Calculated properties

[r2SCAN meta-GGA] Nb2RuPtSn2 (I-42d), 600 K: heat-carrier mean free path (median) = 46 nm, thermal-conductivity-weighted median phonon group velocity = 2.5 km s⁻¹, median relaxation time of heat-carrying phonons = 16 ps
[r2SCAN+U] perovskite DyCoO3, 600 K: heat-carrier mean free path (median) = 32 nm, thermal-conductivity-weighted median phonon group velocity = 3.1 km s⁻¹, median relaxation time of heat-carrying phonons = 7.8 ps
[r2SCAN+U] CrSnO2 (P6_3/mmc), 600 K: heat-carrier mean free path (median) = 14 nm, thermal-conductivity-weighted median phonon group velocity = 4.4 km s⁻¹, median relaxation time of heat-carrying phonons = 3.0 ps
[r2SCAN meta-GGA] Nd3Si2O8Cl (Pnma), 300 K: heat-carrier mean free path (median) = 38 nm, thermal-conductivity-weighted median phonon group velocity = 2.9 km s⁻¹, median relaxation time of heat-carrying phonons = 11 ps